formula, space group, functional, remark, LO phonon at Γ [cm⁻¹]
tetragonal HoO4P, I41/amd, PBE, the highest of several in any direction, 1139